Simulation summary

1. tetragonal AuBaMg2Zn (space group I4mm): SevenNet-0 (machine-learned potential) (remark: doubtful: it relaxed to a cell whose proportions differ from the given one's by over 8%) unit cell volume (Z = 2) 265.1 Å³, volume per atom 26.51 Å³
2. ZrIr2Cu (space group P4/mmm): PET-OMat-S (machine-learned potential) unit cell volume (Z = 1) 61.18 Å³